DFT results

TiBa₂O₄ (C2/m) by GGA-PBEsol → net magnetic moment 0.00 μB/formula unit
Mn₂MgN₂ (I4/mmm) by r²SCAN → net magnetic moment 0.00 μB/formula unit
AuTeI (P21/c) by r²SCAN+D3 → net magnetic moment 0.00 μB/formula unit
FeMoO4 (P-1) by r²SCAN → net magnetic moment 4.00 μB/formula unit
Zn₂Sb₂S₅ (Pm) by r²SCAN+rVV10 → net magnetic moment 0.00 μB/formula unit
AgCo (R3̄m) by DFT-LDA (remark: another spin order may be lower) → net magnetic moment 1.59 μB/formula unit
Si2(CN2)N2 (Aea2) by r²SCAN → net magnetic moment 0.00 μB/formula unit
Ta3Co5 (R-3m) by r²SCAN → net magnetic moment 7.96 μB/formula unit